PbBi2Te4 in I-4m2
functional: PBE
cell volume V: 526.4 Å³
number of formula units Z: 2

Co12Ag3Pd in P-6m2
functional: MACE-MPA-0 (machine-learned potential)
cell volume V (16 atoms): 202.9 Å³